First-principles data

With DFT (r2SCAN), we obtain for AlAu2Sr [Pnma, no. 62] a R(450 nm) of 56 %, a R(550 nm) of 56 %, a R(633 nm) of 61 % and a R(650 nm) of 63 %.
With DFT (r2SCAN), we obtain for the (1 0 1) BeGeP2 surface [I-42d, no. 122] a specific surface energy of 1.2 J/m2.
Calculations on C5H6IN3O2 [P212121, no. 19] with r²SCAN+rVV10 yield an E above hull of 359 meV atom⁻¹, a cohesive energy (E_coh) of 4.51 eV atom⁻¹, a density of 2.19 g/cc and a formation enthalpy with spin-orbit coupling of -0.150 eV atom⁻¹.
Calculations on the (110) surface of Sb3Te2Se2 [C2/m] (12.2 Å film) with HISS yield an electron work function of 4.3 eV.